First-principles data

r²SCAN+U run on Cs2Co3FeF12 [R-3m] finished: mean atomic volume = 16 Å³ per atom
r²SCAN+U run on ordered Ba0.5Sr1.5BiFeO6 [P1] finished: mean atomic volume = 13 Å³ per atom